First-principles data

PBEsol run on AlLuIn2S6 (R3, rhombohedral) finished: directionally averaged hole effective mass (harmonic mean) = 0.922 m_e, arithmetic mean of the Voigt and Reuss shear moduli = 33.60 GPa, polycrystalline Young's modulus (Hill) = 89.02 GPa, elastic constant C11 = 134.5 GPa, elastic constant C12 = 68.54 GPa
r2SCAN run on Cs2SiH6 (Fm-3m, cubic), +2% uniaxial strain along [001] (remark: doubtful) finished: directionally averaged hole effective mass (harmonic mean) = 1.941 m_e
r2SCAN run on AgRbC2 (P42/mmc, tetragonal) (remark: doubtful) finished: directionally averaged hole effective mass (harmonic mean) = 2.519 m_e
r2SCAN run on ordered Hg0.25Zn0.75S (P3m1, trigonal), -2% biaxial strain in the (0001) plane finished: directionally averaged hole effective mass (harmonic mean) = 0.509 m_e, strain energy = 6.937 meV atom⁻¹, half-trace of the in-plane stress tensor (compression negative) = -2.706 GPa
r2SCAN+D4 run on C3H5N3O8 (Cmc21, orthorhombic), at 4 GPa (remark: doubtful) finished: directionally averaged hole effective mass (harmonic mean) = 4.301 m_e
r2SCAN+rVV10 run on PtZnLa2O6 (R-3, rhombohedral) finished: directionally averaged hole effective mass (harmonic mean) = 1.904 m_e
PBEsol+D3(BJ) run on AuSbS2 (P-1) finished: directionally averaged hole effective mass (harmonic mean) = 0.519 m_e
PBEsol run on GeSi5 (R32, rhombohedral) (remark: doubtful: the gap is so narrow that the bands may be inverted) finished: directionally averaged hole effective mass (harmonic mean) = 0.235 m_e
r2SCAN+D3(BJ)-ATM run on RhRbS2 (P-3m1, trigonal) finished: directionally averaged hole effective mass (harmonic mean) = 1.282 m_e
r2SCAN run on RbNaS (P42/mmc, tetragonal) finished: directionally averaged hole effective mass (harmonic mean) = 2.484 m_e
PBEsol run on Sr3Al2O6 (I4/mmm) finished: directionally averaged hole effective mass (harmonic mean) = 1.054 m_e, arithmetic mean of the Voigt and Reuss shear moduli = 73.70 GPa, polycrystalline Young's modulus (Hill) = 186.1 GPa, elastic constant C11 = 206.2 GPa, elastic constant C12 = 139.9 GPa
PBEsol run on alpha-bismuth sesquioxide (P21/c, monoclinic), -1% uniaxial strain along [100] finished: directionally averaged hole effective mass (harmonic mean) = 1.258 m_e, strain energy = 0.358 meV atom⁻¹, applied uniaxial stress (σ > 0 for tension) = -0.657 GPa
rVV10 run on C16H16N2S4 (P-1, triclinic), at 4 GPa (remark: doubtful) finished: directionally averaged hole effective mass (harmonic mean) = 4.185 m_e
PBEsol run on beta-NaFeO2-type magnesium silicon nitride, at 6 GPa finished: directionally averaged hole effective mass (harmonic mean) = 1.397 m_e, median optical excitation energy = 8.970 eV
r2SCAN+D4 run on ordered Cd0.2Hg0.4Zn0.4Se (R3m, rhombohedral) finished: directionally averaged hole effective mass (harmonic mean) = 0.113 m_e
WC run on AgLuBaSe3 (Cmcm, orthorhombic) finished: directionally averaged hole effective mass (harmonic mean) = 0.368 m_e
rMGGAC run on IrTeBr (P3m1) finished: directionally averaged hole effective mass (harmonic mean) = 1.026 m_e
r2SCAN run on Ag2MgSiSe4 (I-42m, tetragonal) (remark: doubtful) finished: directionally averaged hole effective mass (harmonic mean) = 0.842 m_e
r2SCAN+rVV10 run on CaPb2SnTe4 (P4/mmm) finished: directionally averaged hole effective mass (harmonic mean) = 0.135 m_e
r2SCAN run on ordered K0.75Na0.25NbO3 (Im-3m, cubic), -3.6% biaxial strain in the (111) plane (remark: doubtful) finished: directionally averaged hole effective mass (harmonic mean) = 1.455 m_e, strain energy = 37.95 meV atom⁻¹
GLLB-SC run on PbGa2Br6 (R3, rhombohedral) finished: directionally averaged hole effective mass (harmonic mean) = 1.398 m_e
r2SCAN run on ordered Ca2Pb3As3O12Br0.5Cl0.5 (P-3, trigonal) (remark: doubtful) finished: directionally averaged hole effective mass (harmonic mean) = 1.550 m_e
AM05 run on CsKSb2O4 (C2) (remark: doubtful: it relaxed to a cell whose proportions differ from the given one's by over 8%) finished: directionally averaged hole effective mass (harmonic mean) = 3.201 m_e, highest zone-center phonon frequency of the computed cell = 573.6 1/cm
r2SCAN+D3(BJ) run on ordered W0.25Mo0.75Se2 (P-6m2, hexagonal), -3% biaxial strain in the (0001) plane, other dimensions held (remark: doubtful) finished: directionally averaged hole effective mass (harmonic mean) = 1.131 m_e